With DFT (r2SCAN), we obtain for Nb2CrAu2 in I4/mmm, #139 a magnetic moment per formula unit of 0.00 μB.

With hybrid DFT (HSE06), we obtain for ScNiO3 in R3c, #161 (remark: another spin order may be lower) a magnetic moment per formula unit of 1.0 μB.

With DFT (r2SCAN), we obtain for K2Ba2W3O12 in P1, #1 a magnetic moment per formula unit of 0.00 μB.

With rev-vdW-DF2, we obtain for PdICl in Pc, #7 a magnetic moment per formula unit of 0.00 μB.